AgAu5Ga [P4/mmm] was studied in r2SCAN, where its cell volume per atom equals 18.0 Å³/atom.

Within r2SCAN+rVV10, cubic Cs2NaGdI6 [Fm-3m] is found to have an effective valence band density of states (300 K) of 2.7e+20 cm^-3, a ΔE to next VB (same spin) of 0.00 eV and an energy separation between the spin-up and spin-down valence-band maxima of 0.01 eV.

orthorhombic LiNiN [Pmc21] was studied in r2SCAN shifted to the HSE06 gap, where its calculated blueshift of the absorption onset from the bandgap equals 0.27 eV, its photon energy hν at the 10 per micron onset of direct absorption equals 2.51 eV, its α_dir(589 nm) equals 0.00 per μm and its maximum theoretical PV efficiency for a 0.5-micrometer-thick absorber (direct absorption only) equals 11.5 %.

tetragonal FePd4Au3 [P4/mmm] was studied in r2SCAN, where its bulk modulus K equals 171 GPa.

Within r2SCAN with HSE06 band edges, Sc_i in orthorhombic YScO3 [Ibca] is found to have a (3+/2+) charge transition level above the VBM of 4.01 eV, a (3+/2+) charge transition level below the CBM of 1.61 eV, a (2+/+) charge transition level above the VBM of 4.51 eV, a (2+/+) charge transition level below the CBM of 1.11 eV and a (+/0) charge transition level above the VBM of 4.58 eV.

HgZnSeS [Cc] (+1.2% uniaxial strain along [010]) was studied in Stillinger-Weber (force field), where its lowest Γ-point phonon frequency excluding acoustic modes (imaginary reported as negative) equals 77.74 cm⁻¹.

Within PET-OMat-S (machine-learned potential), trigonal Pb2SnS2Te [P-3m1] (remark: without LO-TO splitting) is found to have an ω_max(Γ) of 206 cm⁻¹.

rhombohedral MgTe [R3m] was studied in HSE06, where its calculated electronic band gap equals 3.35 eV. In experiments on MgTe (phase not stated), the band gap is 3.6 eV.